{"formula": "InB₂NSb₂", "sg": "No. 156", "xc": "PBEsol", "unit cell volume (Z = 1) [Å³]": 104.3, "volume per atom [Å³]": 17.39}
{"formula": "NaPb₂IO₆", "sg": "No. 14", "xc": "r2SCAN+rVV10", "cell volume V (20 atoms) [Å³]": 276.0}
{"formula": "Cd4S2SeTe", "sg": "P3m1", "xc": "PBEsol", "unit cell volume (8 atoms) [Å³]": 220.9, "volume per atom [Å³]": 27.61}
{"formula": "GaPSSe3", "sg": "P1", "xc": "PBEsol", "volume of the unit cell (Z = 1) [Å³]": 147.5, "volume per atom [Å³]": 24.58}